First-principles data

- ScMoN3 (Cmcm): PBEsol volume of the conventional unit cell 237.1 Å³, number of formula units Z 4
- GaB4N2P3 (R3m): rev-vdW-DF2 volume of the conventional unit cell (hexagonal axes) 326.7 Å³, number of atoms in the cell 30
- barium lithium orthosilicate (I-42m): PBEsol volume of the conventional unit cell 194.8 Å³, number of atoms in the cell 16
- CaYPS (R3m): LDA volume of the conventional unit cell (hexagonal axes, 12 atoms) 262.1 Å³
- TaNbN2 (P3m1): PBE volume of the conventional unit cell 52.61 Å³, number of formula units Z 1
- aluminium antimonide (F-43m): LDA volume of the conventional unit cell 230.5 Å³, number of formula units Z 4
- Ca2Rh3P (R-3m): PBEsol volume of the conventional unit cell (hexagonal axes, 18 atoms) 294.2 Å³
- Pt2Ag3 (I4/mmm): PBEsol volume of the conventional unit cell 158.5 Å³, number of formula units Z 2, volume per atom 15.85 Å³
- ZnBeS2 (Cm): r²SCAN volume of the conventional unit cell 404.2 Å³, number of formula units Z 6
- Ru2AuAl3 (Cmmm): r²SCAN volume of the conventional unit cell 166.6 Å³, number of atoms in the cell 12, volume per atom 13.88 Å³
- Lu5ScIn2O (I4mm): MACE-MPA-0 (machine-learned potential) volume of the conventional unit cell 416.4 Å³, number of atoms in the cell 18
- InGaB2Sb4 (Amm2): BEEF-vdW volume of the conventional unit cell 409.9 Å³, number of formula units Z 2